Computed values

With r2SCAN meta-GGA, we obtain for Ca9Sn3O (space group #123) an energy of formation of -1.01 eV per atom.
Calculations on MgHf2N3 (space group Pnma) with r2SCAN meta-GGA yield a daylight through a 10 nm film of 83 %, a width of hyperbolic range of 0.00 eV and a mean interband ε2 from 800 to 2500 nm of 7.5.
Calculations on PtSn2Bi2Se2 (space group #12) with r²SCAN+rVV10 yield an electrons per atom (filled shells, Pt 5d) of 9.0, a band centre from the Fermi level (filled shells, Pt 5d) of -3.68 eV, an electrons per atom (filled shells, Sn 5s) of 1.6, a band centre from the Fermi level (filled shells, Sn 5s) of -6.81 eV, an electrons per atom (filled shells, Sn 5p) of 2.3 and an electrons per atom (filled shells, Bi 6s) of 1.9.
Calculations on LaPdCrO6 (space group P-31c) with r2SCAN meta-GGA yield a quadrupole coupling size (Cr) of 28.4 MHz, a highest NQR line (Cr) of 14.2 MHz, a field gradient Vzz (O) of 7.67 ×10²¹ V/m², a field gradient's asymmetry (O) of 0.72, a quadrupole coupling size (O) of 4.74 MHz and a highest NQR line (O) of 1.31 MHz.
With r2SCAN meta-GGA, we obtain for ZrNi5Si (space group #123) (remark: metallic, and in good metals electrons carry most of the heat) a bulk over shear modulus of 2.70, a longitudinal sound speed of 5.96 km/s, a transverse sound speed of 2.97 km/s, a mean sound speed of 3.33 km/s, a Debye temperature of 427 K and a minimum lattice thermal conductivity of 1.2 W/(m K).
Calculations on Sc3InS6 (space group #146) with MACE-MPA-0 (machine-learned potential) yield a bulk modulus of 76 GPa.
With r2SCAN meta-GGA, we obtain for In on Ga's site next to Zn on Ga's site in wurtzite GaN (space group P63mc) a binding energy (positive if they attract) (In_Ga(0) + Zn_Ga(0) → In_Ga–Zn_Ga(0)) of 0.01 eV and a binding energy (positive if they attract) (In_Ga(0) + Zn_Ga(-1) → In_Ga–Zn_Ga(-1)) of -0.01 eV.
With G0W0 with spin-orbit coupling, we obtain for perovskite mercury titanate (space group #167) a calculated band gap of 2.49 eV.
Calculations on cubic Y2Ti2O7 (110) covered by monoclinic TaSb2 (001) with r²SCAN+rVV10 (remark: this method failed a lab check: work of separation) yield a work of separation of 1.34 J/m².
Calculations on MgAu5Sb (space group P4/mmm) with r2SCAN meta-GGA yield a permittivity at 633 nm (ε1) of -19 and a permittivity at 633 nm (ε2) of 11.
Calculations on Nb14MoAl (space group P4/mmm) with r2SCAN meta-GGA yield a unscreened plasma energy of free electrons of 5.59 eV, a lowest plasmon of 11.53 eV, a plasmonic quality −ε1/ε2 at 633 nm of 0.50, a sunlight absorbed by an opaque piece of 31 %, a daylight through a 10 nm film of 22 % and a width of hyperbolic range of 0.00 eV.
Calculations on Mg4Si3GeN8 (space group #1) ([010] axis strained uniaxially by -1.2%) with r2SCAN meta-GGA yield a longest distance from Si to its first shell of neighbours of 1.760 Å and a mean transverse strain of 0.317 %.
With r²SCAN+rVV10, we obtain for BaTaP (space group #129) a calculated band gap of 0.00 eV.
With r²SCAN+U, we obtain for FeMoF5 (space group #15) a nearest neighbours (Fe–F) of 1.93 Å and a nearest neighbours (Mo–F) of 2.05 Å.
With r2SCAN meta-GGA, we obtain for Ti3Pd4 (space group #148) an electrons per atom (filled shells, Ti 3d) of 2.7, a band centre from the Fermi level (filled shells, Ti 3d) of -2.27 eV, an electrons per atom (filled shells, Pd 4d) of 9.2 and a band centre from the Fermi level (filled shells, Pd 4d) of -3.95 eV.
Calculations on RhTiSbO6 (space group #102) with r²SCAN+U, at 300 K with vibrations yield a volume at 300 K with vibrations by r2SCAN+U of 11.03 Å³ per atom.
Calculations on a dilute Cu dopant in HfTi2N2 (space group #71) with r2SCAN meta-GGA yield a heat of solution of Cu of 2.62 eV, a heat of solution of Cu at saturation of 2.71 eV, a change of volume by one atom of Cu of 0.4 Å³ and an excess of the heat at saturation over that from the element of 0.09 eV.
Calculations on Zr4RhAg (space group #123) with r2SCAN meta-GGA yield a bulk modulus of 122 GPa.
With GGA-PBEsol, we obtain for GaAlB2N4 (space group #160) (+1% (0001) biaxial strain) a calculated band gap of 2.67 eV.
Calculations on CdMnH2F8 (space group #12) with r²SCAN+U+rVV10 yield a mean electron mass of 5.50 electron masses.
With r²SCAN with HSE06 band edges, we obtain for an O vacancy in zircon-type bismuth vanadium tetraoxide (growth conditions most conducive to defect formation) (remark: further charges may be stable) a formation energy with Fermi level at valence band top (charge +2) of -3.25 eV, a formation energy with Fermi level at valence band top (charge +1) of -0.57 eV and a formation energy with Fermi level at valence band top (charge 0) of 2.55 eV.
With r²SCAN with spin–orbit coupling, we obtain for Cs3K3HgCl8 (space group #166) a r2SCAN gap with the coupling of 3.28 eV.
Calculations on trigonal Pd3P2S8 (0001) covered by orthorhombic Ca3SiO (110) with r²SCAN+rVV10 yield a work of separation of 2.00 J/m², a shortest distance across of 2.17 Å and an interface dipole of -2.21 eV.
With r2SCAN meta-GGA, we obtain for V3Mn2Al3 (space group #71) a bulk modulus of 109 GPa.